First-principles data

Crystal  Space group  Functional  Remark  Result
CuIn4SbS8  R3m  HSE06 with spin–orbit coupling  -  undoped electrical conductivity over relaxation time along the a axis at room temperature 0.0038 ×10¹⁸ per Ω m s; undoped electrical conductivity over relaxation time along the a axis at 600 K 0.27 ×10¹⁸ per Ω m s; undoped electrical conductivity over relaxation time along the a axis at 900 K 1.3 ×10¹⁸ per Ω m s; undoped conductivity σ along lattice vector c divided by scattering time τ at room temperature 0.0044 ×10¹⁸ per Ω m s; undoped conductivity σ along lattice vector c divided by scattering time τ at 600 K 0.32 ×10¹⁸ per Ω m s; undoped conductivity σ along lattice vector c divided by scattering time τ at 900 K 1.5 ×10¹⁸ per Ω m s
Zn4O3S  I-42m  r²SCAN with spin–orbit coupling  -  σ/τ at zero doping and T = 900 K 0.0031 ×10¹⁸ per Ω m s
hexagonal InMo3Se3  P63/m  r²SCAN with spin–orbit coupling  The undoped crystal's own electrons and holes change the coefficient by 10 μV/K or more up to 10²⁰ per cm³ at 300 K, up to 10²⁰ at 600 K and up to 10²⁰ at 900 K, and the second set's often at heavier doping and lower temperature too. Those values, of which some even have their sign reversed, hang on the overlap, and on giving electrons and holes the same relaxation time. r2SCAN can close a real gap. HSE06 gives these bands no gap  undoped electrical conductivity over relaxation time along the a axis at room temperature 0.52 ×10¹⁸ per Ω m s; undoped electrical conductivity over relaxation time along the a axis at 600 K 0.51 ×10¹⁸ per Ω m s; undoped electrical conductivity over relaxation time along the a axis at 900 K 0.57 ×10¹⁸ per Ω m s; undoped conductivity σ along lattice vector c divided by scattering time τ at room temperature 170 ×10¹⁸ per Ω m s; undoped conductivity σ along lattice vector c divided by scattering time τ at 600 K 190 ×10¹⁸ per Ω m s; undoped conductivity σ along lattice vector c divided by scattering time τ at 900 K 190 ×10¹⁸ per Ω m s
monoclinic Zr3Ni2Pd2Sb4  Pm  HSE06 with spin–orbit coupling  -  σ/τ at zero doping and T = 300 K 37 ×10¹⁸ per Ω m s; σ/τ at zero doping and T = 600 K 38 ×10¹⁸ per Ω m s; σ/τ at zero doping and T = 900 K 40 ×10¹⁸ per Ω m s
orthorhombic stannous telluride  Pnma  r²SCAN with spin–orbit coupling  The undoped crystal's own electrons and holes change the coefficient by 10 μV/K or more up to 10¹⁸ per cm³ at 300 K, up to 10¹⁹ at 600 K and up to 10²⁰ at 900 K, and the second set's often at heavier doping and lower temperature too. Those values, of which some even have their sign reversed, hang on the gap, and on giving electrons and holes the same relaxation time. r2SCAN usually makes a gap too narrow. HSE06 gives these bands a gap of 0.37 eV  σ/τ at zero doping and T = 600 K 0.83 ×10¹⁸ per Ω m s; σ/τ at zero doping and T = 900 K 2.9 ×10¹⁸ per Ω m s
monoclinic diniobium trioxide  C2/c  r²SCAN with spin–orbit coupling  The undoped crystal's own electrons and holes change the coefficient by 10 μV/K or more up to 10²¹ per cm³ at 300 K, up to 10²¹ at 600 K and up to 10²¹ at 900 K, and the second set's often at heavier doping and lower temperature too. Those values, of which some even have their sign reversed, hang on the overlap, and on giving electrons and holes the same relaxation time. r2SCAN can close a real gap. HSE06 gives these bands no gap  intrinsic conductivity per relaxation time σ/τ at room temperature along the least conductive axis 36 ×10¹⁸ per Ω m s; intrinsic conductivity per relaxation time σ/τ at 600 K along the least conductive axis 35 ×10¹⁸ per Ω m s; intrinsic conductivity per relaxation time σ/τ at 900 K along the least conductive axis 34 ×10¹⁸ per Ω m s
monoclinic BaCuSi2P3  P21/m  HSE06 with spin–orbit coupling  -  largest principal value of the undoped σ/τ tensor at 600 K 0.00012 ×10¹⁸ per Ω m s; largest principal value of the undoped σ/τ tensor at 900 K 0.0080 ×10¹⁸ per Ω m s; undoped σ/τ along the second-best conducting axis at 600 K 9.9e-05 ×10¹⁸ per Ω m s; undoped σ/τ along the second-best conducting axis at 900 K 0.0068 ×10¹⁸ per Ω m s; intrinsic conductivity per relaxation time σ/τ at 600 K along the least conductive axis 2.6e-05 ×10¹⁸ per Ω m s; intrinsic conductivity per relaxation time σ/τ at 900 K along the least conductive axis 0.0020 ×10¹⁸ per Ω m s
orthorhombic ordered W0.5Mo0.5S2  Amm2  r²SCAN with spin–orbit coupling  The undoped crystal's own electrons and holes change the coefficient by 10 μV/K or more up to 10¹⁸ per cm³ at 900 K, and the second set's often at heavier doping and lower temperature too. Those values hang on the gap, and on giving electrons and holes the same relaxation time. r2SCAN usually makes a gap too narrow. HSE06 gives these bands a gap of 1.49 eV  undoped electrical conductivity over relaxation time along the a axis at 600 K 0.00023 ×10¹⁸ per Ω m s; undoped electrical conductivity over relaxation time along the a axis at 900 K 0.015 ×10¹⁸ per Ω m s; relaxation-time-normalized electrical conductivity of the undoped crystal parallel to the b axis at 600 K 0.00016 ×10¹⁸ per Ω m s; relaxation-time-normalized electrical conductivity of the undoped crystal parallel to the b axis at 900 K 0.0098 ×10¹⁸ per Ω m s; undoped conductivity σ along lattice vector c divided by scattering time τ at 600 K 0.00021 ×10¹⁸ per Ω m s; undoped conductivity σ along lattice vector c divided by scattering time τ at 900 K 0.013 ×10¹⁸ per Ω m s
V2O5  Cc  r²SCAN with spin–orbit coupling  -  σ/τ at zero doping and T = 900 K 7.3e-05 ×10¹⁸ per Ω m s
monoclinic hafnium triselenide  P21/m  r²SCAN with spin–orbit coupling  The undoped crystal's own electrons and holes change the coefficient by 10 μV/K or more up to 10¹⁹ per cm³ at 600 K and up to 10²⁰ at 900 K, and the second set's often at heavier doping and lower temperature too. Those values, of which some even have their sign reversed, hang on the gap, and on giving electrons and holes the same relaxation time. r2SCAN usually makes a gap too narrow. HSE06 gives these bands a gap of 0.79 eV  intrinsic conductivity per relaxation time σ/τ at room temperature along the least conductive axis 0.00016 ×10¹⁸ per Ω m s; intrinsic conductivity per relaxation time σ/τ at 600 K along the least conductive axis 0.019 ×10¹⁸ per Ω m s; intrinsic conductivity per relaxation time σ/τ at 900 K along the least conductive axis 0.11 ×10¹⁸ per Ω m s
orthorhombic CuPSe  Pnma  r²SCAN with spin–orbit coupling  The undoped crystal's own electrons and holes change the coefficient by 10 μV/K or more up to 10²¹ per cm³ at 300 K, up to 10²¹ at 600 K and up to 10²¹ at 900 K, and the second set's often at heavier doping and lower temperature too. Those values, of which some even have their sign reversed, hang on the overlap, and on giving electrons and holes the same relaxation time. r2SCAN can close a real gap  σ/τ at zero doping and T = 300 K 45 ×10¹⁸ per Ω m s; σ/τ at zero doping and T = 600 K 51 ×10¹⁸ per Ω m s; σ/τ at zero doping and T = 900 K 59 ×10¹⁸ per Ω m s
Ag2HgSiTe2Se2  C2  HSE06 with spin–orbit coupling  -  largest principal value of the undoped σ/τ tensor at 600 K 0.00065 ×10¹⁸ per Ω m s; largest principal value of the undoped σ/τ tensor at 900 K 0.023 ×10¹⁸ per Ω m s; undoped σ/τ along the second-best conducting axis at 600 K 0.00059 ×10¹⁸ per Ω m s; undoped σ/τ along the second-best conducting axis at 900 K 0.023 ×10¹⁸ per Ω m s; intrinsic conductivity per relaxation time σ/τ at 600 K along the least conductive axis 0.00050 ×10¹⁸ per Ω m s; intrinsic conductivity per relaxation time σ/τ at 900 K along the least conductive axis 0.018 ×10¹⁸ per Ω m s
tetragonal ZrCuSiAs  P4/nmm  HSE06 with spin–orbit coupling  -  undoped electrical conductivity over relaxation time along the a axis at room temperature 340 ×10¹⁸ per Ω m s; undoped electrical conductivity over relaxation time along the a axis at 600 K 330 ×10¹⁸ per Ω m s; undoped electrical conductivity over relaxation time along the a axis at 900 K 320 ×10¹⁸ per Ω m s; undoped conductivity σ along lattice vector c divided by scattering time τ at room temperature 86 ×10¹⁸ per Ω m s; undoped conductivity σ along lattice vector c divided by scattering time τ at 600 K 86 ×10¹⁸ per Ω m s; undoped conductivity σ along lattice vector c divided by scattering time τ at 900 K 88 ×10¹⁸ per Ω m s
monoclinic Ga2Te2Se  Cc  HSE06 with spin–orbit coupling  -  largest principal value of the undoped σ/τ tensor at 900 K 0.00016 ×10¹⁸ per Ω m s; undoped σ/τ along the second-best conducting axis at 900 K 0.00014 ×10¹⁸ per Ω m s; intrinsic conductivity per relaxation time σ/τ at 900 K along the least conductive axis 8.2e-05 ×10¹⁸ per Ω m s
trigonal CaMg5Bi4  P-3m1  r²SCAN with spin–orbit coupling  The undoped crystal's own electrons and holes change the coefficient by 10 μV/K or more up to 10¹⁹ per cm³ at 300 K, up to 10²⁰ at 600 K and up to 10²⁰ at 900 K, and the second set's often at heavier doping and lower temperature too. Those values, of which some even have their sign reversed, hang on the gap, and on giving electrons and holes the same relaxation time. r2SCAN usually makes a gap too narrow. HSE06 gives these bands no gap  undoped electrical conductivity over relaxation time along the a axis at room temperature 0.84 ×10¹⁸ per Ω m s; undoped electrical conductivity over relaxation time along the a axis at 600 K 3.6 ×10¹⁸ per Ω m s; undoped electrical conductivity over relaxation time along the a axis at 900 K 7.6 ×10¹⁸ per Ω m s; undoped conductivity σ along lattice vector c divided by scattering time τ at room temperature 1.6 ×10¹⁸ per Ω m s; undoped conductivity σ along lattice vector c divided by scattering time τ at 600 K 3.8 ×10¹⁸ per Ω m s; undoped conductivity σ along lattice vector c divided by scattering time τ at 900 K 5.7 ×10¹⁸ per Ω m s
orthorhombic SrRh2Ga2  Fddd  r²SCAN with spin–orbit coupling  The undoped crystal's own electrons and holes change the coefficient by 10 μV/K or more up to 10¹⁹ per cm³ at 300 K, up to 10²⁰ at 600 K and up to 10²¹ at 900 K, and the second set's often at heavier doping and lower temperature too. Those values, of which some even have their sign reversed, hang on the gap, and on giving electrons and holes the same relaxation time. HSE06 gives these bands a gap of 0.05 eV  σ/τ at zero doping and T = 300 K 2.5 ×10¹⁸ per Ω m s; σ/τ at zero doping and T = 600 K 11 ×10¹⁸ per Ω m s; σ/τ at zero doping and T = 900 K 28 ×10¹⁸ per Ω m s
triclinic GaSe2  P-1  r²SCAN with spin–orbit coupling  The undoped crystal's own electrons and holes change the coefficient by 10 μV/K or more up to 10¹⁸ per cm³ at 600 K and up to 10¹⁹ at 900 K, and the second set's often at heavier doping and lower temperature too. Those values, of which some even have their sign reversed, hang on the gap, and on giving electrons and holes the same relaxation time. r2SCAN usually makes a gap too narrow. HSE06 gives these bands a gap of 1.34 eV  largest principal value of the undoped σ/τ tensor at 600 K 0.015 ×10¹⁸ per Ω m s; largest principal value of the undoped σ/τ tensor at 900 K 0.30 ×10¹⁸ per Ω m s; undoped σ/τ along the second-best conducting axis at 600 K 0.0057 ×10¹⁸ per Ω m s; undoped σ/τ along the second-best conducting axis at 900 K 0.097 ×10¹⁸ per Ω m s; intrinsic conductivity per relaxation time σ/τ at 600 K along the least conductive axis 0.0022 ×10¹⁸ per Ω m s; intrinsic conductivity per relaxation time σ/τ at 900 K along the least conductive axis 0.041 ×10¹⁸ per Ω m s
orthorhombic LiBaGe2  Pnma  HSE06 with spin–orbit coupling  -  undoped conductivity σ along lattice vector c divided by scattering time τ at room temperature 17 ×10¹⁸ per Ω m s; undoped conductivity σ along lattice vector c divided by scattering time τ at 600 K 18 ×10¹⁸ per Ω m s; undoped conductivity σ along lattice vector c divided by scattering time τ at 900 K 20 ×10¹⁸ per Ω m s
hexagonal ErCuPb  P63mc  r²SCAN with spin–orbit coupling  The undoped crystal's own electrons and holes change the coefficient by 10 μV/K or more up to 10²⁰ per cm³ at 300 K, up to 10²¹ at 600 K and up to 10²¹ at 900 K, and the second set's often at heavier doping and lower temperature too. Those values, of which some even have their sign reversed, hang on the overlap, and on giving electrons and holes the same relaxation time. r2SCAN can close a real gap. In the DFT code and without spin-orbit coupling, HSE06 gives these bands no gap  undoped electrical conductivity over relaxation time along the a axis at room temperature 100 ×10¹⁸ per Ω m s; undoped electrical conductivity over relaxation time along the a axis at 600 K 100 ×10¹⁸ per Ω m s; undoped electrical conductivity over relaxation time along the a axis at 900 K 100 ×10¹⁸ per Ω m s; undoped conductivity σ along lattice vector c divided by scattering time τ at room temperature 36 ×10¹⁸ per Ω m s; undoped conductivity σ along lattice vector c divided by scattering time τ at 600 K 37 ×10¹⁸ per Ω m s; undoped conductivity σ along lattice vector c divided by scattering time τ at 900 K 39 ×10¹⁸ per Ω m s
orthorhombic SrCdGe  Pnma  r²SCAN with spin–orbit coupling  The undoped crystal's own electrons and holes change the coefficient by 10 μV/K or more up to 10²⁰ per cm³ at 300 K, up to 10²⁰ at 600 K and up to 10²¹ at 900 K, and the second set's often at heavier doping and lower temperature too. Those values, of which some even have their sign reversed, hang on the overlap, and on giving electrons and holes the same relaxation time. r2SCAN can close a real gap. HSE06 gives these bands no gap  undoped electrical conductivity over relaxation time along the a axis at room temperature 13 ×10¹⁸ per Ω m s; undoped electrical conductivity over relaxation time along the a axis at 600 K 15 ×10¹⁸ per Ω m s; undoped electrical conductivity over relaxation time along the a axis at 900 K 18 ×10¹⁸ per Ω m s; relaxation-time-normalized electrical conductivity of the undoped crystal parallel to the b axis at room temperature 21 ×10¹⁸ per Ω m s; relaxation-time-normalized electrical conductivity of the undoped crystal parallel to the b axis at 600 K 26 ×10¹⁸ per Ω m s; relaxation-time-normalized electrical conductivity of the undoped crystal parallel to the b axis at 900 K 33 ×10¹⁸ per Ω m s
hexagonal CaZnGe  P-6m2  HSE06 with spin–orbit coupling  -  σ/τ at zero doping and T = 300 K 80 ×10¹⁸ per Ω m s; σ/τ at zero doping and T = 600 K 81 ×10¹⁸ per Ω m s; σ/τ at zero doping and T = 900 K 84 ×10¹⁸ per Ω m s
monoclinic Cu2HfTe3  C2/m  HSE06 with spin–orbit coupling  -  largest principal value of the undoped σ/τ tensor at room temperature 0.0016 ×10¹⁸ per Ω m s; largest principal value of the undoped σ/τ tensor at 600 K 0.21 ×10¹⁸ per Ω m s; largest principal value of the undoped σ/τ tensor at 900 K 1.3 ×10¹⁸ per Ω m s; undoped σ/τ along the second-best conducting axis at room temperature 0.00033 ×10¹⁸ per Ω m s; undoped σ/τ along the second-best conducting axis at 600 K 0.043 ×10¹⁸ per Ω m s; undoped σ/τ along the second-best conducting axis at 900 K 0.28 ×10¹⁸ per Ω m s
CuBeGaSe3  Cm  r²SCAN with spin–orbit coupling  The undoped crystal's own electrons and holes change the coefficient by 10 μV/K or more up to 10¹⁸ per cm³ at 900 K, and the second set's often at heavier doping and lower temperature too. Those values hang on the gap, and on giving electrons and holes the same relaxation time. r2SCAN usually makes a gap too narrow. HSE06 gives these bands a gap of 1.78 eV  largest principal value of the undoped σ/τ tensor at 600 K 0.00049 ×10¹⁸ per Ω m s; largest principal value of the undoped σ/τ tensor at 900 K 0.027 ×10¹⁸ per Ω m s; undoped σ/τ along the second-best conducting axis at 600 K 0.00027 ×10¹⁸ per Ω m s; undoped σ/τ along the second-best conducting axis at 900 K 0.013 ×10¹⁸ per Ω m s; intrinsic conductivity per relaxation time σ/τ at 600 K along the least conductive axis 0.00017 ×10¹⁸ per Ω m s; intrinsic conductivity per relaxation time σ/τ at 900 K along the least conductive axis 0.0075 ×10¹⁸ per Ω m s
orthorhombic ScRhSi2  Pnma  HSE06 with spin–orbit coupling  -  σ/τ at zero doping and T = 300 K 130 ×10¹⁸ per Ω m s; σ/τ at zero doping and T = 600 K 130 ×10¹⁸ per Ω m s; σ/τ at zero doping and T = 900 K 130 ×10¹⁸ per Ω m s
Ba4SrSn5O15  P4/mmm  r²SCAN with spin–orbit coupling  -  undoped electrical conductivity over relaxation time along the a axis at 900 K 0.00050 ×10¹⁸ per Ω m s
orthorhombic ScSbTe3  Pnma  HSE06 with spin–orbit coupling  -  undoped electrical conductivity over relaxation time along the a axis at 600 K 0.00028 ×10¹⁸ per Ω m s; undoped electrical conductivity over relaxation time along the a axis at 900 K 0.0083 ×10¹⁸ per Ω m s; relaxation-time-normalized electrical conductivity of the undoped crystal parallel to the b axis at 600 K 0.0015 ×10¹⁸ per Ω m s; relaxation-time-normalized electrical conductivity of the undoped crystal parallel to the b axis at 900 K 0.055 ×10¹⁸ per Ω m s; undoped conductivity σ along lattice vector c divided by scattering time τ at 600 K 0.00031 ×10¹⁸ per Ω m s; undoped conductivity σ along lattice vector c divided by scattering time τ at 900 K 0.0090 ×10¹⁸ per Ω m s
tetragonal silver aluminum ditelluride  I-42d  r²SCAN with spin–orbit coupling  -  undoped electrical conductivity over relaxation time along the a axis at 900 K 0.00019 ×10¹⁸ per Ω m s; undoped conductivity σ along lattice vector c divided by scattering time τ at 900 K 0.00020 ×10¹⁸ per Ω m s
LaCuZnP2  P3m1  r²SCAN with spin–orbit coupling  The undoped crystal's own electrons and holes change the coefficient by 10 μV/K or more up to 10¹⁸ per cm³ at 300 K, up to 10¹⁹ at 600 K and up to 10²⁰ at 900 K, and the second set's often at heavier doping and lower temperature too. Those values, of which some even have their sign reversed, hang on the gap, and on giving electrons and holes the same relaxation time. r2SCAN usually makes a gap too narrow. HSE06 gives these bands a gap of 0.48 eV  undoped electrical conductivity over relaxation time along the a axis at room temperature 0.023 ×10¹⁸ per Ω m s; undoped electrical conductivity over relaxation time along the a axis at 600 K 0.72 ×10¹⁸ per Ω m s; undoped electrical conductivity over relaxation time along the a axis at 900 K 2.9 ×10¹⁸ per Ω m s; undoped conductivity σ along lattice vector c divided by scattering time τ at room temperature 0.023 ×10¹⁸ per Ω m s; undoped conductivity σ along lattice vector c divided by scattering time τ at 600 K 0.71 ×10¹⁸ per Ω m s; undoped conductivity σ along lattice vector c divided by scattering time τ at 900 K 2.8 ×10¹⁸ per Ω m s
orthorhombic Hf3PN6  Cmc21  HSE06 with spin–orbit coupling  -  undoped electrical conductivity over relaxation time along the a axis at room temperature 2.6 ×10¹⁸ per Ω m s; undoped electrical conductivity over relaxation time along the a axis at 600 K 2.7 ×10¹⁸ per Ω m s; undoped electrical conductivity over relaxation time along the a axis at 900 K 2.8 ×10¹⁸ per Ω m s; relaxation-time-normalized electrical conductivity of the undoped crystal parallel to the b axis at room temperature 3.5 ×10¹⁸ per Ω m s; relaxation-time-normalized electrical conductivity of the undoped crystal parallel to the b axis at 600 K 3.6 ×10¹⁸ per Ω m s; relaxation-time-normalized electrical conductivity of the undoped crystal parallel to the b axis at 900 K 3.7 ×10¹⁸ per Ω m s
tetragonal SrCa2BN3  P4/mmm  r²SCAN with spin–orbit coupling  The undoped crystal's own electrons and holes change the coefficient by 10 μV/K or more up to 10¹⁹ per cm³ at 600 K and up to 10¹⁹ at 900 K, and the second set's often at heavier doping and lower temperature too. Those values, of which some even have their sign reversed, hang on the gap, and on giving electrons and holes the same relaxation time. r2SCAN usually makes a gap too narrow. HSE06 gives these bands a gap of 0.87 eV  σ/τ at zero doping and T = 300 K 0.00027 ×10¹⁸ per Ω m s; σ/τ at zero doping and T = 600 K 0.063 ×10¹⁸ per Ω m s; σ/τ at zero doping and T = 900 K 0.47 ×10¹⁸ per Ω m s
CuMo2SbO8  C2/c  r²SCAN with spin–orbit coupling  The undoped crystal's own electrons and holes change the coefficient by 10 μV/K or more up to 10¹⁹ per cm³ at 600 K and up to 10²⁰ at 900 K, and the second set's often at heavier doping and lower temperature too. Those values, of which some even have their sign reversed, hang on the gap, and on giving electrons and holes the same relaxation time. r2SCAN usually makes a gap too narrow. HSE06 gives these bands a gap of 1.51 eV; The holes are so heavy that they may hop rather than move in bands, which the calculation assumes  largest principal value of the undoped σ/τ tensor at 600 K 0.021 ×10¹⁸ per Ω m s; largest principal value of the undoped σ/τ tensor at 900 K 0.29 ×10¹⁸ per Ω m s; undoped σ/τ along the second-best conducting axis at 600 K 0.0091 ×10¹⁸ per Ω m s; undoped σ/τ along the second-best conducting axis at 900 K 0.13 ×10¹⁸ per Ω m s
orthorhombic Cu2HgSnSe2S2  Fmm2  HSE06 with spin–orbit coupling  -  σ/τ at zero doping and T = 300 K 3.4e-05 ×10¹⁸ per Ω m s; σ/τ at zero doping and T = 600 K 0.020 ×10¹⁸ per Ω m s; σ/τ at zero doping and T = 900 K 0.22 ×10¹⁸ per Ω m s